orthorhombic CdCaBaSb2 (space group Cmc2_1) by r²SCAN+rVV10 and r²SCAN (remark: signs depend on the cell's orientation) → piezo constant e15 0.08 C/m2, piezo constant e24 0.23 C/m2, piezo constant e31 0.06 C/m2, piezo constant e32 0.46 C/m2, piezo constant e33 -0.38 C/m2
orthorhombic AuPdRhZr (space group Pmmm), neutral gold on the palladium site, 32-atom cell by r²SCAN+SOC (remark: doubtful: the average over energy may be far from the value at the Fermi level itself, and can even change the other way) → density of states N(E) averaged over approximately E_F ± 0.4 eV 0.538 states/eV per atom
hexagonal PbCuPr (space group P6_3/mmc), holes by r²SCAN + spin-orbit coupling (remark: The undoped crystal's own electrons and holes change the coefficient by 10 μV/K or more up to 10²¹ per cm³ at 300 K, up to 10²¹ at 600 K and up to 10²¹ at 900 K, and the second set's often at heavier doping and lower temperature too. Those values, of which some even have their sign reversed, hang on the overlap, and on giving electrons and holes the same relaxation time. r2SCAN can close a real gap. In the DFT code and without spin-orbit coupling, HSE06 gives these bands no gap) → Seebeck coefficient at room temperature and a carrier concentration of 1e+18 cm⁻³ -7 uV/K, Seebeck coefficient at room temperature and a carrier concentration of 1e+19 cm⁻³ -7 uV/K, Seebeck coefficient at room temperature and a carrier concentration of 1e+20 cm⁻³ -7 uV/K, Seebeck coefficient at room temperature and a carrier concentration of 1e+21 cm⁻³ -5 uV/K
cubic Ti7N8 (space group Fm-3m) by DFT (r2SCAN) → polarised reflectance contrast ΔR at 555 nm 0 points
monoclinic Cs2Si2Se5 (space group C2/c) by r²SCAN+rVV10 → volume 34 Å³ per atom
Ga6AlAsSb6 (space group Imm2) by DFT (r2SCAN) → orientationally averaged effective hole mass (harmonic average) 0.092 m_e
chalcopyrite InAuTe2 by optB88-vdW → formation energy -0.2 eV atom⁻¹
hexagonal BaGeTeO6 (space group P-6c2) by DFT (r2SCAN) (remark: without LO-TO splitting) → maximum zone-center phonon frequency (no LO-TO splitting) 734 cm-1
CsTlBr4 (space group P212121) by r²SCAN and r²SCAN+rVV10 (remark: signs depend on the cell's orientation) → electro-optical coefficient r52 5.07 pm/V, electro-optical coefficient r63 2.97 pm/V, electro-optical coefficient r41 2.65 pm/V
monoclinic AlMgH5 (space group P2_1/c) by r²SCANh → mass loss as H2 in the first decomposition step 5.37 %
ε-Co3N, zinc at the cobalt position, 1 in 18 by hybrid DFT (HSE06) (remark: doubtful: the cell isn't fully relaxed) → density of states N(E) averaged over approximately E_F ± 0.4 eV 0.084 states/eV per atom, spin polarisation in the vicinity of the Fermi level -3.74 %, net spin magnetisation per cell 35 μB, maximum spin magnetic moment on a single atom 2.296 μB
orthorhombic Zn3PtY2 (space group Pmm2) by DFT (r2SCAN) → elastic constant C11 96.1 GPa, elastic constant C12 56.9 GPa, elastic constant C13 61.8 GPa, elastic constant C22 154 GPa, elastic constant C23 73.8 GPa, elastic constant C33 156 GPa
orthorhombic In2GeS4 (space group Pnma), germanium vacancy defect, in the growth that favours it most by r²SCAN with HSE06 band edges → formation energy ΔE_f with the Fermi level at the center of the bandgap 0.93 eV
monoclinic Al4PtCo2 (space group C2/m) by PET-OMat-S (machine-learned potential) → volume 14 Å³ per atom
CaMg2P2 (space group P-3m1) by DFT (LDA) → lowest ω_opt(Γ) (< 0 if imaginary) 167.6 cm-1
monoclinic Bi2Au5Sb2 (space group C2/m) by r²SCAN+rVV10 → Au-5d N(E_F) per eV per Au atom 0.097, Bi-6s N(E_F) per eV per Bi atom 0.021, Bi-6p N(E_F) per eV per Bi atom 0.59, Sb-5s N(E_F) per eV per Sb atom 0.064, Sb-5p N(E_F) per eV per Sb atom 0.41